formula & symmetry & theory & result & observed \\
\hline
β-TiBr3 & P63/mcm & r2SCAN+U+rVV10 & constant-volume heat capacity at 50 K 42.4 J/(mol K); constant-volume heat capacity at 100 K 71.6 J/(mol K); constant-volume heat capacity at 200 K 90.4 J/(mol K); constant-volume heat capacity at 298 K 95.2 J/(mol K); constant-volume heat capacity at 600 K 98.8 J/(mol K); constant-volume heat capacity at 1000 K 99.2 J/(mol K) & TiBr3 (phase not stated): heat capacity 101.7 J/(mol K) (298 K) \\
FePt2 & P63/mmc & r²SCAN & energy above hull (E_hull) 67 meV per atom; E_coh 5.59 eV per atom; density of states at the Fermi energy 0.62 per eV per atom; Sommerfeld parameter γ from the bare DOS at E_F 4.38 mJ/(mol K²); density 16.88 g/cm3; E_form (SOC) -0.223 eV per atom & - \\